DFT results

[DFT (r2SCAN)] Ca6VSO7 [F-43m, no. 216]: cell volume = 911.4 Å³, number of formula units Z = 4
[DFT-PBE] NaB3O5 [C2, no. 5]: cell volume = 191.9 Å³, number of atoms in the cell = 18